| compound | space group | case | theory | remark | result |
|---|---|---|---|---|---|
| Ti₅CrRh₄ | P4/mmm | - | r²SCAN | - | mean Ti Bader volume 9.8 Å^3; mean Cr Bader volume 16.4 Å^3; mean Rh Bader volume 20.0 Å^3 |
| Ba₃SnCl₈ | I4/mmm | - | r²SCAN+rVV10 | - | n-type DOS effective mass 4.3 m₀; N_C (300 K) 2.2e+20 per cm³; spacing of the two lowest CBs 0.19 eV; hole effective mass 2.0 m₀; hole density-of-states effective mass 3.2 m₀; effective density of states at the valence band edge at 300 K 1.5e+20 per cm³ |
| zinc tungsten oxide | P2/c | chromium substitutional on zinc, under the most favorable growth conditions for the defect | r²SCAN with HSE06 band edges | further charges may be stable | defect formation energy at the valence band maximum (q = +4) -5.70 eV; defect formation energy at the valence band maximum (q = +3) -5.22 eV; defect formation energy at the valence band maximum (q = +2) -4.36 eV; defect formation energy at the valence band maximum (q = +1) -3.10 eV; defect formation energy at the valence band maximum (q = 0) 0.63 eV |
| Ge₁₄Sb₂Se₁₉ | P1 | middle impurity pair | rVV10 | doubtful: the cells may differ in a second way, such as a distortion that only some of them made, so their differences needn't come from the stated change | E_int of the pair (< 0 for attraction) -0.238 eV |
| Ti₂CoIr₂PdAl₂ | P4̄m2 | - | r²SCAN | - | E_f -0.91 eV per atom |
| Ag₃GaSe₃ | P2₁/c | - | r²SCAN | - | mean atoms-in-molecules (AIM) charge on Ag 0.35 e; mean atoms-in-molecules (AIM) charge on Ga 1.04 e; mean atoms-in-molecules (AIM) charge on Se -0.69 e |
| InGa₅ | Cmmm | - | r²SCAN | - | E_f 0.13 eV per atom |
| Zr₂FeNiSb₂ | R3m | - | HSE06 | - | theoretical band gap 1.35 eV |
| Ca₂NbWN₅ | Cmc2₁ | temperature: 600 K | r²SCAN | - | lattice thermal conductivity along the a axis within a single 100 nm grain 4.1 W/m·K; grain-interior phonon thermal conductivity parallel to b at 100 nm grain size 1.3 W/m·K; c-axis κ_ph within one 100 nm crystallite 1.4 W/m·K |
| face-centered cubic Ag(100)/half-Heusler YNiSb(100) | - | - | r²SCAN+rVV10 with HSE06 band edges | this method failed a lab check: a barrier's change between two metals on one substrate | Schottky barrier to the conduction band 0.237 eV; Schottky barrier to the valence band 0.164 eV |
| CdBeSSe | Pmn2₁ | (001)-plane biaxial strain: +1.6% | PBEsol | without LO-TO splitting | highest phonon wavenumber at q = 0 (without LO–TO splitting) 551 cm-1 |
| KTl₂BiBr₆ | R3 | - | HSE06 | - | theoretical E_g^dir 3.96 eV; theoretical band gap in the presence of spin-orbit coupling 3.05 eV; theoretical smallest same-k valence-to-conduction gap with SOC 3.08 eV |